Calculated properties

* kesterite Cu2BeSnSe4: HSE unit cell volume 347.7 Å³, number of atoms in the cell 16
* Si2GeC [#115]: GFN1-xTB (tight binding) unit cell volume 65.22 Å³, number of formula units Z 1
* Os3Si [Fm-3m]: GGA-PBEsol unit cell volume (Z = 4) 219.9 Å³
* HfTi3Zn4 [I4/mmm]: r²SCAN unit cell volume (16 atoms) 254.3 Å³, volume per atom 15.89 Å³
* ScFe2 [#139]: r²SCAN unit cell volume 93.54 Å³, number of formula units Z 2
* NiMn [#166]: vdW-DF2 (remark: doubtful: it relaxed to a cell whose proportions differ from the given one's by over 8%) unit cell volume (hexagonal axes, 6 atoms) 80.42 Å³
* Mg48Si34O85(OH)62 [#6]: r²SCAN0 unit cell volume (291 atoms) 2875 Å³
* TiWB2 [#26]: r²SCAN unit cell volume (Z = 2) 82.00 Å³
* NbRh6Ga [#123]: PET-OMat-S (machine-learned potential) unit cell volume (8 atoms) 116.1 Å³
* Nb8C3N5 [Amm2]: GGA-PBEsol unit cell volume 347.3 Å³, number of atoms in the cell 32, volume per atom 10.85 Å³
* Si5S6 [#12]: GGA-PBEsol unit cell volume (Z = 2) 373.0 Å³
* AgCd2InO4 [I-42m]: DFT-LDA unit cell volume 247.3 Å³, number of formula units Z 2